Simulation summary

cubic TiAg [Fd-3m]
functional: GGA-PBEsol
remark: doubtful: the cell isn't fully relaxed
volume of the unit cell (32 atoms): 541.7 Å³
volume per atom: 16.93 Å³

ZrPd6Sb [P4/mmm]
functional: r²SCAN
unit cell volume: 129.0 Å³
number of atoms in the cell: 8